Computed values

r2SCAN+rVV10 run on orpiment (As2S3) (P21/c), neutral S vacancy, site 4e at 0.39 0.62 0.9, S-rich finished: E_form = 0.94 eV
r2SCAN + spin-orbit coupling run on Ag2CuAsSe4 (I-4), conduction electrons (remark: The undoped crystal's own electrons and holes change the coefficient by 10 μV/K or more up to 10¹⁹ per cm³ at 300 K, up to 10²⁰ at 600 K and up to 10²⁰ at 900 K, and the second set's often at heavier doping and lower temperature too. Those values hang on the gap, and on giving electrons and holes the same relaxation time. r2SCAN can close a real gap. HSE06 gives these bands a gap of 0.41 eV) finished: maximum S²σ/τ at 300 K for abs(S) ≥ 100 μV/K = 4.9 ×10¹⁰ W/(m K² s)
DFT-LDA run on BaRhF6 (barium hexafluororhodate(IV)) (R-3m), O substitutional on F, substitution level 1/18 (remark: doubtful: the smearing may have much effect on the result) finished: spin polarization near the Fermi level = -27.98 %, cell spin magnetic moment = 1.633 μ_B, maximum site-projected spin moment = 0.549 μ_B
HSE06 + spin-orbit coupling run on Cd(CH4N2S)2(SCN)2·2H2O (P-1), conduction electrons finished: Seebeck coefficient at 900 K and a carrier concentration of 1e+18 cm⁻³ = -737 uV/K, Seebeck coefficient at 900 K and a carrier concentration of 1e+19 cm⁻³ = -538 uV/K, Seebeck coefficient at 900 K and a carrier concentration of 1e+20 cm⁻³ = -339 uV/K, Seebeck coefficient at 900 K and a carrier concentration of 1e+21 cm⁻³ = -133 uV/K
HSE06 + spin-orbit coupling run on C4H7ClN2Na2O4S (Imma), conduction electrons finished: Seebeck coefficient at 300 K and a carrier concentration of 1e+18 cm⁻³ = -618 uV/K, Seebeck coefficient at 300 K and a carrier concentration of 1e+19 cm⁻³ = -420 uV/K, Seebeck coefficient at 300 K and a carrier concentration of 1e+20 cm⁻³ = -222 uV/K, Seebeck coefficient at 300 K and a carrier concentration of 1e+21 cm⁻³ = -54 uV/K
r2SCAN+rVV10 run on C11H10N2O3S (P-1) finished: shortest H–N bond length = 1.01 angstrom, shortest C–H bond length = 1.08 angstrom, shortest C–O bond length = 1.23 angstrom, shortest C–N bond length = 1.32 angstrom, distance between nearest carbon atoms = 1.36 angstrom, shortest C–S bond length = 1.76 angstrom
DFT (PBEsol) run on Mg3Zn2Sn(1 1 0) surface (P4/mmm), 9.4 Å thick film finished: density of states N(E) averaged over approximately EF ± 0.2 eV = 0.375 states/eV per atom
DFT (PBEsol) run on AgCdHgBSe4 (I-4), +1% uniaxial strain along [100] finished: elastic strain energy = 0.259 meV/atom, σ_uniaxial (tensile > 0) = 0.365 GPa
r2SCAN meta-GGA run on Sr2MgPd4As3 (P-4m2) finished: free-carrier plasma frequency = 3.70 eV, root mean square (RMS) electron velocity on the Fermi surface = 4.67 ×10⁵ m/s, ρλ = 17.8 ×10⁻¹⁶ Ω m², ωp,min = 3.06 eV, ħω_p (max) = 3.98 eV, best-axis ρλ = 15.0 ×10⁻¹⁶ Ω m²
r2SCAN meta-GGA run on Zr12AlSn3 (P4/mmm) finished: free-carrier plasma frequency = 3.11 eV, root mean square (RMS) electron velocity on the Fermi surface = 3.08 ×10⁵ m/s, ρλ = 17.4 ×10⁻¹⁶ Ω m², ωp,min = 2.77 eV, ħω_p (max) = 3.26 eV, best-axis ρλ = 16.0 ×10⁻¹⁶ Ω m²
DFT (PBEsol) run on CaZn2GaSi (I-4m2), in the unit cell of CaZn2AlSi finished: ρλ along the c-axis = 96.73 10⁻¹⁶ Ω m²
HSE06 hybrid DFT run on TiCuAl (Imma) finished: frequency of the lowest Γ-point optical mode (negative values denote imaginary frequencies) = 118.7 cm⁻¹
HSE06 hybrid DFT run on KZnRuCl6 (P312) finished: computed energy gap = 2.04 eV
r2SCAN + spin-orbit coupling run on MgHgS2 (Cm) finished: intrinsic carrier concentration ni at T = 900 K = 5.6e+15 cm^-3
r2SCAN + spin-orbit coupling run on GeSe2 (germanium diselenide) (Ibam), hole transport (remark: The undoped crystal's own electrons and holes change the coefficient by 10 μV/K or more up to 10¹⁸ per cm³ at 900 K, and the second set's often at heavier doping and lower temperature too. Those values hang on the gap, and on giving electrons and holes the same relaxation time. r2SCAN usually makes a gap too narrow. HSE06 gives these bands a gap of 1.71 eV) finished: maximum power factor divided by relaxation time at 300 K = 14 ×10¹⁰ W/(m K² s), maximum power factor divided by relaxation time at 600 K = 31 ×10¹⁰ W/(m K² s), maximum power factor divided by relaxation time at 900 K = 40 ×10¹⁰ W/(m K² s)
r2SCAN meta-GGA run on SrY2S4 (Pnma), at 300 K finished: third-order force as a percentage of the second-order force for classical thermal displacements = 17, % of heat-carrying phonon scattering from 4ph processes = 11, tunnelling contribution as a percentage of thermal conductivity = 10